Calculated properties

Formula, Space group, Functional, Cell volume [Å³], Number of formula units Z
LiMnO12Re3, "P1, #1", r2SCAN+U, 362.6, 1